Formula & Symmetry & Functional & Remark & Result \\
\hline
Li$_{2}$CaC & No. 166 & DFT (r2SCAN) & - & cell volume V (hexagonal axes) 163.0 Å³; number of atoms in the cell 12 \\
Sr2LuFeO6 & Fm-3m & DFT-PBEsol & not the ground state & unit cell volume (Z = 4) 501.5 Å³ \\